Formula  Symmetry  Case  Method  Result
N3H  #9  -  r2SCAN+rVV10  formation energy 0.40 eV/atom
Sc-Sn compound ScSn  #63  (101) facet  r2SCAN meta-GGA  electron work function 4.27 eV